First-principles data

According to SevenNet-0 (machine-learned potential), Ag1 Pd2 Pt2 Sr1 (Imm2) has a unit-cell volume of 228.1 Å³, a number of atoms in the cell of 12 and a volume per atom of 19.01 Å³.
According to PBE0, As1 I6 K1 Li2 (R3̄) has a unit-cell volume (hexagonal axes, Z = 3) of 1167 Å³.
At the HSE level, Al1 Nb1 O4 (F4̄3m) shows a unit-cell volume (24 atoms) of 561.3 Å³.
According to MEAM (force field), Ni3 Pt2 (C2/m) has a unit-cell volume of 126.2 Å³, a number of atoms in the cell of 10 and a volume per atom of 12.62 Å³.
According to LDA, C6H28N6S6Pb2 (P-1) has a unit-cell volume of 975.8 Å³, a number of formula units Z of 2 and a volume per atom of 10.16 Å³.
At the SevenNet-l3i5 (machine-learned potential) level, Al5 As2 Bi1 Se3 (Pmm2) shows a unit-cell volume of 296.1 Å³ and a number of atoms in the cell of 11.
At the SevenNet-0 (machine-learned potential) level, CsRbBr2F2 (I4mm) shows a unit-cell volume (12 atoms) of 368.2 Å³.
According to r²SCAN, Ni2 Pt3 (R3̄m) has a unit-cell volume (hexagonal axes, Z = 3) of 207.8 Å³.
According to r²SCAN, Sc3Co2Ga9 (Immm) has a unit-cell volume of 440.7 Å³ and a number of atoms in the cell of 28.
According to r²SCAN, defect chalcopyrite CdGa₂S₄ has a unit-cell volume of 319.9 Å³ and a number of formula units Z of 2.
At the optPBE-vdW level, Al1 As4 In4 P1 (Imm2) shows a unit-cell volume of 559.1 Å³ and a number of formula units Z of 2.
At the HSE level, Cs3 Cu1 K2 Sb2 (C2/m) shows a unit-cell volume (Z = 2) of 654.5 Å³.